At the DFT (PBEsol) level, tetragonal Ga$_{8}$P$_{2}$As$_{4}$BiSb (I-42m, No. 121) shows a cell volume V of 757.8 Å³, a number of atoms in the cell of 32 and a volume per atom of 23.68 Å³. At the DFT (PBE) level, monoclinic Sb$_{4}$S$_{3}$Te$_{3}$ (C2/m, No. 12) shows a cell volume V of 617.7 Å³ and a number of formula units Z of 2.